DFT results

| crystal | symmetry | method | depth of a free layer's highest filled level below the vacuum's [eV] | step in the vacuum level across a free layer [eV] | calculated excess of a free layer's band gap over the crystal's [eV] | net moment of a free layer [μB per nm²] | exfoliation energy [meV/Å²] |
|---|---|---|---|---|---|---|---|
| RbKCl | R3m | r2SCAN+rVV10 | 2.88 | 0.12 | 0.00 | 0 | 27.8 |